{"compound": "Ag8 Al3", "space_group": "C2/m, No. 12", "method": "DFT (r2SCAN)", "reflectance at 450 nm [%]": 62, "reflectance at 550 nm [%]": 69, "reflectance at 633 nm [%]": 72, "reflectance at 650 nm [%]": 73}
{"compound": "Sr2PdH6", "space_group": "I4/mmm", "method": "DFT (r2SCAN)", "N(EF) [per eV per atom]": 0.067}
{"compound": "B4 Cr1 Mn1", "space_group": "P6/mmm, No. 191", "system": "superlattice with a 2 + 2 repeat", "method": "BEEF-vdW", "remark": "doubtful", "formation energy [eV/atom]": -0.33}
{"compound": "AuSbO4", "space_group": "C2/c", "method": "DFT (LDA)", "Debye temperature derived from elastic moduli [K]": 249.2}
{"compound": "Ga4 O8 Sn1", "space_group": "C2/m, No. 12", "method": "DFT (r2SCAN)", "mean atomic volume [Å³/atom]": 11.6}
{"compound": "Al1 Co1 Fe6", "space_group": "P4/mmm, No. 123", "method": "DFT (r2SCAN)", "average QTAIM charge of Fe [e]": -0.18, "average QTAIM charge of Co [e]": -0.21, "average QTAIM charge of Al [e]": 1.32}
{"compound": "Mg1 S5 Y4", "space_group": "I4/m, No. 87", "method": "DFT (r2SCAN)", "Drude plasma energy ħΩ_p [eV]": 4.15, "r.m.s. Fermi speed [×10⁵ m/s]": 6.29, "resistivity–mean free path product (ρλ) [×10⁻¹⁶ Ω m²]": 19.5, "lowest plasma frequency ωp [eV]": 3.54, "maximum plasma frequency [eV]": 5.16, "product of resistivity and electron mean free path along the most favourable axis [×10⁻¹⁶ Ω m²]": 13.6}
{"compound": "Br2 Cl4 Te1 Tl2", "space_group": "I4/m, No. 87", "method": "r²SCAN+rVV10", "abs(CQ) for Br [MHz]": 232, "Br NQR frequency ν_NQR (highest line) [MHz]": 116, "electric field gradient Vzz at Cl [×10²¹ V/m²]": 15.3, "chlorine electric field gradient (EFG) asymmetry parameter": 0.13, "abs(CQ) for Cl [MHz]": 30.1, "Cl NQR frequency ν_NQR (highest line) [MHz]": 15.1}
{"compound": "Al3 Ba2 Pd4", "space_group": "Cmce, No. 64", "method": "DFT (r2SCAN)", "reflectance at 450 nm [%]": 45, "reflectance at 550 nm [%]": 47, "reflectance at 633 nm [%]": 52, "reflectance at 650 nm [%]": 53}
{"compound": "GeI3F", "space_group": "Pnma", "system": "at 4.5 GPa", "method": "rVV10", "mean atomic volume [Å³/atom]": 29.5}
{"compound": "Ba1 F1 Sb1 Sr1", "space_group": "P4/nmm, No. 129", "system": "same cell size and shape as BaSrBiF", "method": "DFT (PBEsol)", "wavenumber of the lowest-lying optical phonon at the Brillouin zone centre (negative if imaginary) [1/cm]": 27.59}
{"compound": "ordered In0.25Al0.75As0.5Sb0.5", "space_group": "R3m, No. 160", "system": "pressurized to 3 GPa", "method": "PBEsol+SOC", "calculated smallest valence-to-conduction band gap at the same k-point [eV]": 0.353}